Calculated properties

When trigonal GaBSb2 (space group P3m1) is calculated with PBEsol, the unit cell volume (Z = 1) is 91.49 Å³. We ran r2SCAN+D3(BJ) on hexagonal WNbSe4 (space group P-6m2) and found that its unit cell volume is 127.5 Å³ and its number of formula units Z is 1. We ran PBE+D3(BJ) on BSCCO-2212 (Bi2Sr2CaCu2O8) (space group I4/mmm) and found that its cell volume V is 430.9 Å³ and its number of formula units Z is 2. We ran PBEsol on TaNb2Ti2N5 (space group P3m1) and found that its unit cell volume is 102.1 Å³ and its number of atoms in the cell is 10. We ran r2SCAN on rhombohedral BaTa2O3(AsO4)2 (space group R32) and found that its unit cell volume (hexagonal axes) is 700.8 Å³ and its number of atoms in the cell is 48. When triclinic Al(AsF6)F2 (space group P-1) is calculated with r2SCAN, the unit cell volume (20 atoms) is 253.6 Å³ and the volume per atom is 12.68 Å³. When ThPb (space group Pnma) is calculated with r2SCAN, the unit cell volume is 254.3 Å³, the number of atoms in the cell is 8 and the volume per atom is 31.79 Å³. When trigonal Sn4ZrS9Te (space group P3m1) is calculated with LDA, the cell volume is 335.8 Å³ and the number of atoms in the cell is 15. We ran r2SCAN on orthorhombic Hf2RuPt5 (space group Pbam) and found that its volume of the conventional unit cell is 253.4 Å³, its number of atoms in the cell is 16 and its volume per atom is 15.84 Å³. When LiCa4Al6Ge6 (space group Im-3m) is calculated with r2SCAN, the conventional cell volume is 682.0 Å³ and the number of formula units Z is 2. We ran r2SCAN on orthorhombic VW2CAs (space group Cmcm) and found that its volume of the conventional unit cell is 263.2 Å³ and its number of formula units Z is 4. When orthorhombic Ac2BeO4 (space group Pnma) is calculated with r2SCAN, the unit cell volume is 382.5 Å³ and the number of atoms in the cell is 28. When tetragonal Sn4S2SeTe (space group P4mm) is calculated with PBEsol, the cell volume V is 211.9 Å³, the number of formula units Z is 1 and the volume per atom is 26.49 Å³. When RbCaDySe3 (space group P21/m) is calculated with r2SCAN, the unit cell volume (Z = 2) is 351.8 Å³. When wurtzite-stannite CZTS is calculated with HSE06, the volume of the conventional unit cell is 323.5 Å³ and the number of formula units Z is 2. We ran PET-OMat-S (machine-learned potential) on L12 yttrium trialuminide and found that its unit cell volume (Z = 1) is 77.54 Å³ and its volume per atom is 19.39 Å³.